DFT results

r²SCAN predicts that Ni12Pt3Cu (space group #123) has a resistivity–mean free path product along the worst axis of 11.6 ×10⁻¹⁶ Ω m² and a spin polarisation of the current of 47 %. r²SCAN predicts that SrPd3Te (space group I4mm) has a resistivity–mean free path product along the worst axis of 16.1 ×10⁻¹⁶ Ω m².